Calculated properties

Compound  Symmetry  Functional  Remark  Result
Sr2V3O9  Cc  r2SCAN+U  -  unit cell volume (56 atoms) 740.9 Å³
AlAs$_3$Ga$_3$N  No. 38  PBEsol  -  cell volume V (Z = 2) 313.4 Å³
Cu$_3$PS$_4$ (copper thiophosphate)  No. 31  PBEsol  -  unit cell volume 270.3 Å³; number of formula units Z 2; volume per atom 16.90 Å³
Ti3AlC  Pm-3m  PBEsol  -  volume of the conventional unit cell 70.95 Å³; number of atoms in the cell 5; volume per atom 14.19 Å³
MnP-type FeP  Pnma  PET-OMat-S (machine-learned potential)  not the ground state  unit-cell volume (8 atoms) 90.58 Å³
Bi4SnTe7  P-3m1  rev-vdW-DF2  -  volume of the conventional unit cell (12 atoms) 412.6 Å³
hafnium zirconium titanium oxide Hf$_2$ZrTiO$_8$  No. 111  PBEsol  -  unit cell volume 128.0 Å³; number of formula units Z 1
ordered Cd$_{0.125}$Zn$_{0.875}$S$_{0.625}$Se$_{0.375}$  No. 156  N12  -  volume of the conventional unit cell 337.3 Å³; number of atoms in the cell 16; volume per atom 21.08 Å³
V$_2$MnFe intermetallic  No. 123  r²SCAN  doubtful  cell volume (4 atoms) 52.89 Å³
O$_3$SbSc  No. 148  optB86b-vdW  -  cell volume (hexagonal axes) 484.2 Å³; number of formula units Z 6
BN$_2$Sc  No. 156  WC  -  unit cell volume 39.98 Å³; number of formula units Z 1
MgCu2-type Al$_2$Sc  -  r²SCAN  -  unit cell volume 431.5 Å³; number of atoms in the cell 24; volume per atom 17.98 Å³